Calculated properties

When Mo2Pd4Pt3 (space group P-1, #2) is calculated with DFT (r2SCAN), the plasma frequency is 3.37 eV, the rms Fermi velocity is 3.08 ×10⁵ m/s, the resistivity times mean free path is 14.7 ×10⁻¹⁶ Ω m², the lowest plasma frequency is 2.93 eV, the highest plasma frequency is 3.67 eV and the resistivity times mean free path along best axis is 12.7 ×10⁻¹⁶ Ω m². When Co5ZnAl2B2 (space group P4/mbm, #127) is calculated with DFT (r2SCAN), the plasma frequency is 2.60 eV, the rms Fermi velocity is 3.14 ×10⁵ m/s, the resistivity times mean free path is 24.4 ×10⁻¹⁶ Ω m², the lowest plasma frequency is 1.85 eV, the highest plasma frequency is 3.67 eV and the resistivity times mean free path along best axis is 12.6 ×10⁻¹⁶ Ω m². When Y3Cu4Si4 (space group Immm, #71) is calculated with DFT (r2SCAN), the plasma frequency is 3.71 eV, the rms Fermi velocity is 4.72 ×10⁵ m/s, the resistivity times mean free path is 18.0 ×10⁻¹⁶ Ω m², the lowest plasma frequency is 3.13 eV, the highest plasma frequency is 4.08 eV and the resistivity times mean free path along best axis is 15.6 ×10⁻¹⁶ Ω m². We ran DFT (r2SCAN) on Na3AuIn2 (space group Fd-3m, #227) and found that its plasma frequency is 2.63 eV, its rms Fermi velocity is 4.05 ×10⁵ m/s and its resistivity times mean free path is 31.7 ×10⁻¹⁶ Ω m². When SrAuZn (space group P-6m2, #187) is calculated with DFT (r2SCAN), the plasma frequency is 5.55 eV, the rms Fermi velocity is 7.70 ×10⁵ m/s, the resistivity times mean free path is 13.8 ×10⁻¹⁶ Ω m², the lowest plasma frequency is 4.30 eV, the highest plasma frequency is 6.08 eV and the resistivity times mean free path along best axis is 11.9 ×10⁻¹⁶ Ω m². We ran DFT (r2SCAN) on Sc4SbPTe2 (space group P2/m, #10) and found that its plasma frequency is 3.16 eV, its rms Fermi velocity is 4.23 ×10⁵ m/s, its resistivity times mean free path is 21.9 ×10⁻¹⁶ Ω m², its lowest plasma frequency is 2.56 eV, its highest plasma frequency is 3.68 eV and its resistivity times mean free path along best axis is 16.4 ×10⁻¹⁶ Ω m². When Pd3Cu3B (space group Fd-3m) is calculated with DFT (r2SCAN), the plasma frequency is 3.84 eV, the rms Fermi velocity is 5.41 ×10⁵ m/s and the resistivity times mean free path is 18.6 ×10⁻¹⁶ Ω m². We ran DFT (r2SCAN) on TiRhIr6 (space group Fm-3m, #225) and found that its plasma frequency is 6.72 eV, its rms Fermi velocity is 6.04 ×10⁵ m/s and its resistivity times mean free path is 7.46 ×10⁻¹⁶ Ω m².